Simulation summary

| Compound | Space group | Theory | Result |
|---|---|---|---|
| Cd1 P4 | P2$_{1}$/c | DFT (PBEsol) | unit-cell volume (Z = 2) 200.7 Å³ |
| C2 F1 Hf3 | P$\bar{3}$m1 | DFT (r2SCAN) | cell volume (6 atoms) 79.75 Å³ |
| C1 Hf6 | P$\bar{3}$1m | HSE12s | cell volume (Z = 1) 143.4 Å³ |
| δ-TiCu | P4/mmm | MACE-MPA-0 (machine-learned potential) | cell volume 28.86 Å³; number of formula units Z 1 |
| PdAgAu | C2 | DFT (r2SCAN) | unit cell volume (12 atoms) 197.5 Å³ |
| Br1 Cs1 F2 In1 | Imm2 | DFT (PBE) | unit-cell volume (20 atoms) 565.6 Å³; volume per atom 28.28 Å³ |
| LuAcCd2 | Fm-3m | DFT (PBE) | unit-cell volume 476.8 Å³; number of formula units Z 4 |
| Tl6SeI4 | P4/mnc | AM05 | unit cell volume 855.6 Å³; number of atoms in the cell 22; volume per atom 38.89 Å³ |